{"formula": "Rb2MgC2O6", "sg": "R-3m", "xc": "optB88-vdW", "volume of the conventional unit cell (hexagonal axes) [Å³]": 433.6, "number of atoms in the cell": 33}
{"formula": "NaCu4Se3S", "sg": "P3m1", "xc": "PBEsol", "volume of the conventional unit cell (Z = 1) [Å³]": 163.8}
{"formula": "Pb2SiC", "sg": "Pmm2", "xc": "PBE", "volume of the conventional unit cell (Z = 1) [Å³]": 97.78, "volume per atom [Å³]": 24.44}
{"formula": "CdZnO2", "sg": "P3m1", "xc": "PBE", "volume of the conventional unit cell (4 atoms) [Å³]": 58.40}
{"formula": "CaGd2Te4", "sg": "P2/m", "xc": "r2SCAN", "volume of the conventional unit cell (Z = 1) [Å³]": 248.6}
{"formula": "Mn2FeSn", "sg": "F-43m", "xc": "r2SCAN", "volume of the conventional unit cell (16 atoms) [Å³]": 238.6}
{"formula": "Zr2Sn", "sg": "Cmmm", "xc": "SevenNet-0 (machine-learned potential)", "volume of the conventional unit cell (12 atoms) [Å³]": 271.6}
{"formula": "Cs2KCdF6", "sg": "C2/m", "xc": "PBEsol", "volume of the conventional unit cell (20 atoms) [Å³]": 396.3}
{"formula": "Ti6InBi", "sg": "Amm2", "xc": "PBEsol", "volume of the conventional unit cell [Å³]": 285.0, "number of atoms in the cell": 16}
{"formula": "TiMoSb", "sg": "I4mm", "xc": "PBEsol", "volume of the conventional unit cell (6 atoms) [Å³]": 102.1}
{"formula": "Ga3Al2Sb5", "sg": "Cm", "xc": "PBEsol", "volume of the conventional unit cell [Å³]": 576.9, "number of formula units Z": 2}
{"formula": "TaNb2Te6", "sg": "C2/m", "xc": "r²SCAN+rVV10", "volume of the conventional unit cell [Å³]": 479.2, "number of formula units Z": 2}
{"formula": "CaPtP", "sg": "P63/mmc", "xc": "r²SCAN+rVV10", "volume of the conventional unit cell (6 atoms) [Å³]": 118.1}
{"formula": "CsHg", "sg": "P-1", "xc": "HSE06", "volume of the conventional unit cell (8 atoms) [Å³]": 422.7, "volume per atom [Å³]": 52.84}
{"formula": "Ni5Cu3", "sg": "Cmmm", "xc": "EAM (force field)", "volume of the conventional unit cell [Å³]": 179.7, "number of formula units Z": 2, "volume per atom [Å³]": 11.23}
{"formula": "Zr2As", "sg": "P4/nmm", "xc": "LDA", "volume of the conventional unit cell (Z = 2) [Å³]": 112.7, "volume per atom [Å³]": 18.79}
{"formula": "Li2MgGeO4", "sg": "Pmn21", "xc": "r2SCAN", "volume of the conventional unit cell [Å³]": 172.2, "number of formula units Z": 2}
{"formula": "GeBPO5", "sg": "P-1", "xc": "r²SCAN+rVV10", "volume of the conventional unit cell (16 atoms) [Å³]": 205.8}
{"formula": "ThPtAsN", "sg": "P4/nmm", "xc": "r2SCAN", "volume of the conventional unit cell [Å³]": 148.2, "number of formula units Z": 2}
{"formula": "Li2TiI6", "sg": "P-31m", "xc": "PET-OMAD-S+D3(BJ) (machine-learned potential)", "volume of the conventional unit cell (9 atoms) [Å³]": 253.7}
{"formula": "Zn5Se4Te", "sg": "I-4m2", "xc": "PBE+D3(BJ)", "volume of the conventional unit cell [Å³]": 479.6, "number of atoms in the cell": 20}
{"formula": "rhombohedral double perovskite Ba2LaIrO6", "xc": "PBE", "volume of the conventional unit cell (hexagonal axes, Z = 3) [Å³]": 483.1, "volume per atom [Å³]": 16.10}
{"formula": "PdCu", "sg": "R-3m", "xc": "LDA", "volume of the conventional unit cell (hexagonal axes) [Å³]": 75.99, "number of atoms in the cell": 6}
{"formula": "CdHg4SSe4", "sg": "I-4m2", "xc": "PBEsol", "volume of the conventional unit cell [Å³]": 559.5, "number of atoms in the cell": 20, "volume per atom [Å³]": 27.98}
{"formula": "PbSn2Te2Se", "sg": "C2", "xc": "PBEsol", "volume of the conventional unit cell (Z = 4) [Å³]": 724.7}
{"formula": "SrCo2CuO4", "sg": "P4/mmm", "xc": "HSE06", "remark": "doubtful: the cell isn't fully relaxed", "volume of the conventional unit cell [Å³]": 111.2, "number of atoms in the cell": 8}
{"formula": "CeMgF6", "sg": "R-3", "xc": "r2SCAN", "volume of the conventional unit cell (hexagonal axes) [Å³]": 377.8, "number of atoms in the cell": 24}
{"formula": "vacancy-ordered double perovskite Rb2SnBr6", "sg": "Fm-3m", "xc": "r²SCAN+rVV10", "volume of the conventional unit cell [Å³]": 1189, "number of atoms in the cell": 36, "volume per atom [Å³]": 33.04}
{"formula": "Rb2LiIrH6", "sg": "P-3m1", "xc": "PET-OMat-S+D3(BJ) (machine-learned potential)", "volume of the conventional unit cell [Å³]": 146.7, "number of atoms in the cell": 10}
{"formula": "Zr3Ti13", "sg": "Amm2", "xc": "r2SCAN", "volume of the conventional unit cell [Å³]": 591.0, "number of atoms in the cell": 32, "volume per atom [Å³]": 18.47}
{"formula": "PdPtNi2Ge2", "sg": "P4mm", "xc": "PBEsol", "volume of the conventional unit cell [Å³]": 80.10, "number of atoms in the cell": 6}
{"formula": "Ti2Pd2GeSi", "sg": "Pmc21", "xc": "r2SCAN", "volume of the conventional unit cell [Å³]": 181.0, "number of formula units Z": 2}